We ran DFT-r2SCAN on PtGaAl (R-3m) and found that its magnetic moment is 0.00 μB per formula unit.
When KCa2LaF8 (I4/mmm) is calculated with DFT-HSE06, the total magnetic moment is 0.00 μB per formula unit.
We ran DFT-r2SCAN on Ta12CrAl5C6 (P-62m) and found that its total magnetic moment is 0.00 μB/formula unit.
When the Ca-Au-Sn compound CaAuSn (F-43m) is calculated with DFT-r2SCAN, the net magnetic moment per formula unit is 0.00 μB.
We ran rVV10 on BaMnSi (P4/nmm) (remark: other calculations of this phase find no net moment) and found that its magnetic moment per formula unit is 2.22 μB.
When Th2ZrO6 (thorium zirconium oxide) (Imm2) is calculated with DFT-HSE06, the magnetic moment per formula unit is 0.00 μB.
When TaSe (tantalum selenide) (R-3m) is calculated with r2SCAN+rVV10, the magnetic moment is 0.00 μB/formula unit.
When Ni4O5 (nickel oxide) (Cmcm) is calculated with DFT-PBEsol, the magnetic moment per formula unit is 0.49 μB.
When olivine Co2SiO4 is calculated with vdW-DF-cx (remark: in its own antiferromagnetic order), the magnetic moment is 0.00 μB/formula unit.
When D022 VPt3 is calculated with WC (remark: other calculations of this phase find no net moment), the total magnetic moment per formula unit is 0.55 μB.
When the Co-Ni compound CoNi7 (Fm-3m) is calculated with DFT-PBEsol, the net magnetic moment is 5.80 μB/formula unit.
When the Mn-Ni-Sn compound MnNi3Sn8 (P422) is calculated with BEEF-vdW (remark: another spin order may be lower), the magnetic moment per formula unit is 3.05 μB.
When AlTiS3 (aluminum titanium sulfide) (R3m) is calculated with r2SCAN+rVV10 (remark: the magnetic order is undecided), the magnetic moment is 0.32 μB per formula unit.
We ran DFT-PBEsol on Ca2Pd3Zn (R-3m) and found that its magnetic moment is 0.00 μB per formula unit.
When the V-Au compound VAu7 (Fm-3m) is calculated with PBEsol+SOC, the magnetic moment is 3.33 μB/formula unit.
When CoAlO3 (cobalt aluminum oxide) (R-3) is calculated with DFT-HSE06, the total magnetic moment is 0.00 μB/formula unit.
We ran r2SCAN+rVV10 on Rb4Pb2Hf3O7 (rubidium lead hafnium oxide) (P-1) and found that its total spin moment is 0.00 μB per formula unit.
We ran r2SCAN+U on Ti2NbO6 (titanium niobium oxide) (P-31m) and found that its magnetic moment per formula unit is 0.00 μB.
We ran r2SCAN+rVV10 on Bi2Sn2Se2S3 (P-3m1) and found that its magnetic moment per formula unit is 0.00 μB.
When La3Ni2B2N3 (I4/mmm) is calculated with DFT-r2SCAN, the net magnetic moment is 0.00 μB per formula unit.
We ran DFT-r2SCAN on Co3InN (Pm-3m) and found that its total spin moment is 3.30 μB/formula unit.
We ran r2SCAN+rVV10 on Tl2Ag2TeS (Pm) and found that its net magnetic moment is 0.00 μB/formula unit.
We ran r2SCAN+rVV10 on Mg7W3Mo3(OH)2N12 (P3m1) and found that its magnetic moment is 0.00 μB/formula unit.
We ran MS2 on Ir3MnN (iridium manganese nitride) (Pm-3m) (remark: not the ground state) and found that its net magnetic moment is 4.77 μB per formula unit.
When the Mo-Pt compound Mo2Pt (Cmcm) is calculated with DFT-r2SCAN, the net moment per formula unit is 0.00 μB.
When the Rh-Co compound RhCo3 (P-6m2) is calculated with DFT-PBE, the magnetic moment is 5.69 μB per formula unit.
When KSrVCl6 (potassium strontium vanadium chloride) (P-31c) is calculated with r2SCAN+U+rVV10, the magnetic moment is 2.00 μB/formula unit.
We ran r2SCAN+U+rVV10 on Cr3TeI7 (P3m1) and found that its net moment is 9.00 μB per formula unit.
When MoFe3B4 (molybdenum iron boride) (Pm) is calculated with DFT-PBEsol, the total spin moment per formula unit is 4.48 μB.
We ran DFT-HSE06 on defect chalcopyrite MnGa2Se4 (remark: other calculations of this phase find no net moment) and found that its total spin moment is 5.00 μB/formula unit.
We ran DFT-r2SCAN on MnP-type ZrTe (Pnma) and found that its total spin moment is 0.00 μB/formula unit.
We ran DFT-r2SCAN on Cs5Na13(BO3)6 (P1) and found that its total spin moment per formula unit is 0.00 μB.